r2SCAN gives orthorhombic InSbO₄ (Cmmm) a field gradient Vzz (In) of 7.53 ×10²¹ V/m², a field gradient's asymmetry (In) of 0.32, a quadrupole coupling size (In) of 141 MHz, a highest NQR line (In) of 23.2 MHz, a field gradient Vzz (Sb) of 12.9 ×10²¹ V/m² and a field gradient's asymmetry (Sb) of 0.93.
r²SCAN+rVV10 predicts that monoclinic CrTa₂SeS₅ (Cm) has a resistivity times mean free path along worst axis of 674 ×10⁻¹⁶ Ω m² and a spin polarisation of current of -100 %.
HSE06 predicts that orthorhombic BaMnSnSe₄ (Fdd2) has a calculated least direct gap of 2.61 eV and a calculated band gap with spin-orbit coupling of 2.54 eV.
r²SCAN+rVV10 gives C14H19NO (Pc) a shear modulus of 4.5 GPa, a Young's modulus of 12.1 GPa, a Poisson ratio of 0.34, a density of 1.26 g/cm³, a hydrostatic bulk modulus of 12.4 GPa and a universal anisotropy index of 1.8.
r²SCAN+rVV10 predicts that FeNi₃ (100) deposited on LiCl (100) (remark: this method failed a lab check: work of separation) has a work of separation of 0.72 J/m².
r2SCAN predicts that YIn2Ga (P4/mmm) (remark: metallic, and in good metals electrons carry most of the heat) has a bulk over shear modulus of 2.09, a longitudinal sound speed of 3.86 km/s, a transverse sound speed of 2.09 km/s, a mean sound speed of 2.33 km/s, a Debye temperature of 244 K and a minimum lattice thermal conductivity of 0.56 W/(m K).
r2SCAN gives orthorhombic Ba₂PtSiO₆ (Pnma) a calculated band gap of 1.85 eV.
PET-OMat-S (machine-learned potential) gives Sc2CuAuC (P4/mmm) (at 4 GPa) a lowest optical phonon at the zone centre (negative if imaginary) of 59.31 cm⁻¹.
PBEsol predicts that orthorhombic Sc₃AlN₄ (Pmmn) has a lowest optical phonon at the zone centre (negative if imaginary) of 89.23 cm⁻¹, a mean lattice thermal conductivity at 300 K of 10.84 W/(m K) and a mean lattice thermal conductivity at 300 K with a single isotope of each element of 10.85 W/(m K).
r2SCAN gives orthorhombic Ni₆AlB₂ (Immm) a states at the Fermi level per eV per atom of its element (Ni 3d) of 0.46, a states at the Fermi level per eV per atom of its element (Al 3p) of 0.18 and a states at the Fermi level per eV per atom of its element (B 2p) of 0.21.
r²SCAN+rVV10 shifted to the HSE06 gap predicts that monoclinic C₁₆H₁₄N₄O (P2₁) has a refractive index at long wavelengths of 1.75, an electronic permittivity of 3.06, a refractive index at 589 nm of 1.79, a birefringence at long wavelengths of 0.145, a birefringence at 589 nm of 0.159 and a Abbe number of 29.
r²SCAN+rVV10 predicts that orthorhombic C₂H₃ClOS (Pnma) has an electrons per atom (filled shells, S 3p) of 3.9, a band centre from the valence band top (filled shells, S 3p) of -2.49 eV, an electrons per atom (filled shells, Cl 3p) of 5.1 and a band centre from the valence band top (filled shells, Cl 3p) of -2.49 eV.
r2SCAN predicts that triclinic Ba₂ZnB₆O₁₂ (P1̄) has a mean Bader charge (Ba) of 1.69 e, a mean Bader charge (Zn) of 1.37 e, a mean Bader charge (B) of 2.41 e and a mean Bader charge (O) of -1.60 e.
r²SCAN+rVV10 predicts that orthorhombic CsSCN (Pnma) has a quadrupole coupling size (S) of 35.6 MHz and a highest NQR line (S) of 17.8 MHz.
r2SCAN predicts that tetragonal Pd₅SnSe₂ (I4/mmm) has a bulk modulus of 40 GPa.
r2SCAN predicts that orthorhombic RbCu₂VTe₄ (Ama2) has a density of 5.22 g/cm³, an energy above competing phases of -6 meV/atom and a cohesive energy of 3.32 eV/atom.
optB88-vdW gives monoclinic TaMo₃Se₇Cl (Cm) (well-separated dopants) a density of states within about 0.4 eV of the Fermi level of 0.321 states/eV per atom.
Boltzmann equation in r²SCAN, with Ga's mass set to 27 gives orthorhombic GaAl₄Sb₅ (Imm2) (temperature: 300, mass of: Ga, mass: 27.0) a share of the lattice thermal conductivity that is tunnelling between modes at 300 K by the Boltzmann equation in r2SCAN, with one element's mass changed of 0.67 %, a share of the heat-carrying phonons' scattering that is by four-phonon collisions at 300 K by the Boltzmann equation in r2SCAN, with one element's mass changed of 22.6 %, a free path beyond which half of the heat is carried at 300 K by the Boltzmann equation in r2SCAN, with one element's mass changed of 314.5 nm, a lattice thermal conductivity along a at 300 K by the Boltzmann equation in r2SCAN, with one element's mass changed of 53.65 W/(m K), a lattice thermal conductivity along b at 300 K by the Boltzmann equation in r2SCAN, with one element's mass changed of 41.58 W/(m K) and a lattice thermal conductivity along c at 300 K by the Boltzmann equation in r2SCAN, with one element's mass changed of 50.24 W/(m K).
HSE06 predicts that β-CoSO₄(110) surface (top layer O, then O, from the bulk band edges) has a surface ionization energy of 8.86 eV.
HSE06 + SOC predicts that holes in K3PtH5 (P4/mbm) has a Seebeck coefficient at 600 K (doping 1e+18 per cm³) of 691 μV/K, a Seebeck coefficient at 600 K (doping 1e+19 per cm³) of 493 μV/K, a Seebeck coefficient at 600 K (doping 1e+20 per cm³) of 298 μV/K and a Seebeck coefficient at 600 K (doping 1e+21 per cm³) of 132 μV/K.
r2SCAN gives tetragonal La₂Y₄Ge₃O₂ (I4/mmm) a bulk modulus of 83 GPa.
r2SCAN predicts that CrPd4Cu (P4/mmm) has a volume of 14.2 Å³/atom.
LDA predicts that YGa3N4 (Pmm2) has a calculated smallest direct gap of 1.805 eV.
MS2 gives Ba3La3As2PSe3 (Cm) (remark: doubtful: it includes the strain energy of another functional's geometry) an energy of mixing from BaLaPSe and BaLaAsSe in the R3m structure of 0.636 meV/atom.